DFT results

## Cd2Mn3O8 (space group C2/m, no. 12)
PET-OMat-S (machine-learned potential) results
unit cell volume: 308.4 Å³
number of atoms in the cell: 26

## Br4CN2S3 (space group Pna2_1, no. 33)
optB88-vdW results
unit cell volume: 953.8 Å³
number of formula units Z: 4
volume per atom: 23.85 Å³

## CFe2LaZn2 (space group P4/mmm, no. 123)
mBEEF results
cell volume V (6 atoms): 91.12 Å³

## Hf3S2Se2Te2 (space group P3m1, no. 156)
r2SCAN+D3(BJ) results
unit cell volume: 232.9 Å³
number of atoms in the cell: 9

## CdPb3SSe3 (space group Imm2, no. 44)
rVV10 results
cell volume V: 450.4 Å³
number of atoms in the cell: 16
volume per atom: 28.15 Å³

## RuCo3Cu4Au (space group Imm2)
PBEsol results
unit-cell volume (18 atoms): 216.6 Å³
volume per atom: 12.04 Å³

## GeO6W2 (space group Pmc2_1, no. 26)
r²SCAN results
unit cell volume (18 atoms): 234.2 Å³

## rock-salt CdO
optB88-vdW results
cell volume V (8 atoms): 108.1 Å³
volume per atom: 13.51 Å³

## CSiSnTa (space group P3m1, no. 156)
PBEsol results
volume of the conventional unit cell (12 atoms): 197.8 Å³

## AgCs2Se4V (space group Fddd, no. 70)
r2SCAN+rVV10 results
unit cell volume (Z = 8): 2118 Å³

## Cd2HgTe3 (space group I-4m2, no. 119)
r²SCAN results
cell volume V (Z = 2): 424.5 Å³

## Au2Cu3 (space group Fdd2)
SOGGA results
unit-cell volume (40 atoms): 544.4 Å³

## Br7Ga3Hf (space group Cm, no. 8)
r2SCAN+rVV10 results
cell volume V (22 atoms): 679.6 Å³

## Na3H6PO7 (space group R3)
MACE-MPA-0 (machine-learned potential) results
unit-cell volume (hexagonal axes, Z = 3): 488.7 Å³
volume per atom: 9.582 Å³

## michenerite (BiPdTe)
r²SCAN results
volume of the unit cell (12 atoms): 304.1 Å³

## PtSeTe (space group P3m1, no. 156)
r2SCAN+rVV10 results
unit-cell volume (3 atoms): 68.16 Å³
volume per atom: 22.72 Å³